Simulation summary

Q: What does PBEsol+SOC give for HfZr2TiN4 in Pmmm?
A: The density of states within about 0.2 eV of the Fermi level is 0.353 states/eV per atom.

Task: estimate the MS0 result for PdNiGaAl in P4mm, No. 99.
Answer: density of states within about 0.2 eV of the Fermi level 0.352 states/eV per atom and mean Fermi velocity 7.972 10⁵ m/s

Q: What does HSE give for MgLa2NbO6 in R-3, No. 148?
A: The density of states within about 0.2 eV of the Fermi level is 0.350 states/eV per atom.

Q: What does PBEsol+SOC give for Hf2ZrVN4 in Pmmm, No. 47?
A: The density of states within about 0.2 eV of the Fermi level is 0.449 states/eV per atom, the largest spin moment on one atom is 1.299 μB and the largest orbital moment on one atom, in size is 0.019 μB.

Task: estimate the vdW-DF-cx result for a (100)-oriented Pd3Ni surface in I4/mmm, No. 139 (7.6 Å slab).
Answer: density of states within about 0.2 eV of the Fermi level 1.710 states/eV per atom, spin polarisation near the Fermi level -50.01 % and largest spin moment on one atom 0.934 μB

Task: estimate the rev-vdW-DF2 result for Y2Ag3 in I4/mmm, No. 139 (using the Sc2Ag3 cell parameters).
Answer: density of states within about 0.2 eV of the Fermi level 0.627 states/eV per atom

Task: estimate the r2SCAN-L result for Sr2WTiO6 in C2/m, No. 12 (-1.6% [100] uniaxial strain).
Answer: density of states within about 0.2 eV of the Fermi level 0.287 states/eV per atom

Task: estimate the HSE result for CmPt2 in Fd-3m, No. 227 (+1% uniaxial deformation along [111], cell otherwise fixed).
Answer: density of states within about 0.2 eV of the Fermi level 0.317 states/eV per atom, spin polarisation near the Fermi level 27.57 % and largest spin moment on one atom 6.938 μB